Simulation summary

Compound & Functional & Binding energy E$_b$ of adsorbed PH$_3$ [kJ mol⁻¹] & ρ [g/cm3] & Pore-limiting diameter (PLD) [Å] \\
\hline
Cd-MOF-74 with Mg substituted at 2 of the six metal sites and H on the linker rings & r2SCAN-D4 & 80.4 & 1.26 & 11 \\